Simulation summary

## GaSnICl₄ (C2/m)
r²SCAN+rVV10 results
layer electron affinity: 3.42 eV
layer thickness between outermost nuclei: 3.99 Å
layer spacing in the crystal: 5.68 Å
shortest contact between layers: 3.33 Å